[HSE06] CoK2Cl4 in P21/c: highest Co on-site moment magnitude within atom-centered spheres = 2.59 μ_B
[HSE06] CrSr2O4 in Pnma: highest Cr on-site moment magnitude within atom-centered spheres = 1.49 μ_B
[HSE06] CeNbO4 in C2/c: highest Ce on-site moment magnitude within atom-centered spheres = 0.95 μ_B
[HSE06] Fr3KHg2F9 in P-3m1: highest Hg on-site moment magnitude within atom-centered spheres = 0.16 μ_B, highest F on-site moment magnitude within atom-centered spheres = 0.12 μ_B
[HSE06] A-site-ordered Mn2NdBaO6 (remark: 4f moments left out): highest Mn on-site moment magnitude within atom-centered spheres = 3.13 μ_B
[HSE06] CuLi2SiO4 in I-42m: highest Cu on-site moment magnitude within atom-centered spheres = 0.76 μ_B
[HSE06] AgPdPt2O6 in Cmmm: highest Ag on-site moment magnitude within atom-centered spheres = 0.44 μ_B, highest O on-site moment magnitude within atom-centered spheres = 0.24 μ_B
[HSE06] U2CoO6 in P321: highest Co on-site moment magnitude within atom-centered spheres = 2.63 μ_B, highest U on-site moment magnitude within atom-centered spheres = 0.92 μ_B
[HSE06] NbCu2Se4 in P-42m: highest Se on-site moment magnitude within atom-centered spheres = 0.13 μ_B, highest Cu on-site moment magnitude within atom-centered spheres = 0.12 μ_B